r2SCAN gives ZnAlAsS in R3m (temperature: 900, carriers: electrons, doping: 19) a ratio of the best axis's peak power factor with electrons at 900 K by AMSET to the worst axis's at that doping of 1.2, a peak figure of merit with electrons at 900 K for an assumed lattice of 0.42, an electrons' deformation potential of 4.0 eV, an electronic permittivity, as AMSET was given it of 6.8, a static permittivity, as AMSET was given it of 9.8 and a polar phonon's effective energy of 39 meV.